Calculated properties

hexagonal WReS2Se2 (space group No. 187)
functional: PBE+D3(BJ)
cell volume: 109.0 Å³
number of atoms in the cell: 6

MnV2F6 (space group P42/mnm)
functional: r2SCAN+U
volume of the conventional unit cell (18 atoms): 229.0 Å³
volume per atom: 12.72 Å³

monoclinic SnSi7 (space group No. 11)
functional: GFN1-xTB (tight binding)
conventional cell volume: 366.1 Å³
number of formula units Z: 2

PbSb2O6 (space group P-31m)
functional: GGA-PBE
cell volume (Z = 1): 137.3 Å³
volume per atom: 15.25 Å³

YPt2Si (space group Pnma)
functional: r²SCAN
volume of the unit cell: 279.0 Å³
number of atoms in the cell: 16

monoclinic hafnium triselenide (space group No. 11)
functional: rVV10
cell volume: 195.4 Å³
number of formula units Z: 2

tetragonal HgMgBi (space group No. 129)
functional: r²SCAN
cell volume: 157.8 Å³
number of formula units Z: 2

In3Ga2P2Sb3 (space group C2)
functional: PET-MAD-S 1.6 (machine-learned potential)
unit-cell volume: 570.1 Å³
number of formula units Z: 2